Simulation summary

* NbN on nitride planes Al·Al·Al·Al·Al·Al·Al on GaN at +0% strain, In in channel plane 3: PBE (remark: planes in order from the GaN) sheet density 20.4 10¹²/cm², mean barrier height 1.62 eV, least buckling of a nitride plane 0.58 Å, depth of the electron gas 5.85 Å, subband splitting 0.947 eV